{"compound": "Y5Si3H", "space_group": "P6_3/mcm", "method": "r2SCAN", "hyperbolic window width ΔE [eV]": 0.00, "metric chroma (C*)": 3, "lightness index L*": 72, "a*": -1, "color coordinate b*": -3, "minimum principal-axis plasma energy ħω_p,min [eV]": 1.81}